DFT results

r2SCAN+rVV10 predicts that Rb3TlNp3S8 in R-3m, no. 166 has a cohesive energy of 4.53 eV per atom and a density of 5.35 g/cm^3.

r2SCAN predicts that YAc3P2N6 in P-3m1 has a cohesive energy of 5.61 eV per atom, a density of 7.66 g/cm^3 and a formation energy per atom including spin-orbit coupling of -1.422 eV per atom.